Crystal, Symmetry, System, Theory, Remark, Result
Ti3Co2Au3, P-62m, "Cu substitutional on Au (Cu_{Au}), on 1 of 9 sublattice sites", DFT-PBEsol, -, density of states within about 0.4 eV of the Fermi level 0.720 states/eV per atom
Fm-3m ThN(111)/P2_1/c As2S3(010) interface, -, -, r²SCAN+rVV10, this method failed a lab check: work of separation, work of separation 0.40 J/m²
La6RhCl11, C2/m, -, r²SCAN+rVV10, -, formation energy -2.49 eV/atom
Fm-3m Al(111)/P-3m1 MgAl2C2(0001) interface, -, -, r²SCAN+rVV10 with HSE06 band edges, this method failed a lab check: a barrier's change between two metals on one substrate, electron barrier 1.84 eV; hole barrier 0.689 eV
HfZrPt, Fmmm, -, DFT-r2SCAN, -, states at the Fermi level 0.83 per eV per atom
CaMn4S8, R-3m, -, DFT-r2SCAN, -, formation energy -0.99 eV/atom
BiP2O6, Cmcm, -, DFT-r2SCAN, -, permittivity at 633 nm (ε1) 3.0; permittivity at 633 nm (ε2) 0.05
BaCuSi2P3, P2_1/m, hole-type charge carriers, r²SCAN + SOC, "The undoped crystal's own electrons and holes change the coefficient by 10 μV/K or more up to 10¹⁸ per cm³ at 900 K, and the second set's often at heavier doping and lower temperature too. Those values hang on the gap, and on giving electrons and holes the same relaxation time. r2SCAN usually makes a gap too narrow. HSE06 gives these bands a gap of 1.13 eV", Seebeck coefficient at 900 K (doping 1e+18 per cm³) 299 μV/K; Seebeck coefficient at 900 K (doping 1e+19 per cm³) 417 μV/K; Seebeck coefficient at 900 K (doping 1e+20 per cm³) 234 μV/K; Seebeck coefficient at 900 K (doping 1e+21 per cm³) 87 μV/K